Formula & Symmetry & Case & Functional & Remark & Result & measured \\
\hline
Mn$_4$Si$_7$ & No. 116 & - & DFT-HSE06 & - & calculated band gap 0.97 eV & band gap 0.6 eV (from intrinsic conduction above 500 C, compositions MnSi1.73 to MnSi1.75) \\
Ba$_3$As$_2$O$_8$(01$\bar{1}$2) (R$\bar{3}$m)/MoO$_3$(100) (Pnma) heterojunction & - & - & r²SCAN+rVV10 with HSE06 band edges & - & valence offset (film less substrate) 1.87 eV; conduction offset (film less substrate) 4.93 eV & - \\
delta-tungsten mononitride & - & Cd$_\text{W}$ defect, substituted fraction x = 1/18 & r²SCAN+SOC & - & substitution energy 0.37 eV & - \\
YCoIrGe$_2$ & No. 119 & - & DFT-r2SCAN & - & elastic constant (C11) 215 GPa; elastic constant (C12) 81.7 GPa; elastic constant (C13) 102 GPa; elastic constant (C33) 234 GPa; elastic constant (C44) 80.9 GPa; elastic constant (C66) 85.0 GPa & - \\
MgFeTiO$_4$ & No. 76 & - & r²SCAN+U & - & electron mass (in the ab plane) 1.4 m_e; electron mass (along c) 2.5 m_e & - \\
Ni5ZnAl4 & P4/mmm & - & DFT-r2SCAN & - & shear modulus 74.0 GPa; Young's modulus 195 GPa; Poisson ratio 0.32; density 6.62 g/cm³; hydrostatic bulk modulus 176 GPa; universal anisotropy index 3.1 & - \\
germanium(II) oxide & No. 44 & freestanding sheet, 1L & DFT (LDA) & - & hole mass (harmonic mean over directions) 2.763 m_e & - \\
Na$_2$BeB$_2$O$_5$ & No. 15 & V$_\text{O}$ defect, at (0.16, 0.33, 0.66), Wyckoff 8f & DD-RSH-CAM & further charges may be stable & transition level above valence band (+2/+1) 4.78 eV; transition level below conduction band (+2/+1) 4.86 eV; transition level above valence band (+1/0) 5.56 eV; transition level below conduction band (+1/0) 4.08 eV & - \\
ordered Ga$_{0.5}$Al$_{0.5}$Sb & No. 115 & I$_\text{i}$ defect & r²SCAN+rVV10, against HSE06's band edges & - & defect's donor level, below the conduction-band bottom 0.16 eV; defect's deepest level, from the nearer band edge 0.16 eV & - \\
CuGa5Te8 & P-42m & at 600 K & r²SCAN+rVV10 & - & frequency below which heat is carried in 100 nm grains (50%) 38 cm-1; frequency below which heat is carried in 100 nm grains (90%) 72 cm-1 & - \\
Ba$_3$WN$_4$ & No. 61 & - & HSEsol & - & formation energy -1.03 eV per atom & - \\
MnAl$_{0.5}$Mg$_{0.5}$Ge & No. 129 & configurationally random alloy & DFT-r2SCAN & - & mean nearest neighbour distances (Mn–Al) 2.77 Å; mean nearest neighbour distances (Mn–Mg) 2.91 Å; mean nearest neighbour distances (Al–Ge) 2.79 Å; mean nearest neighbour distances (Mg–Ge) 2.82 Å & - \\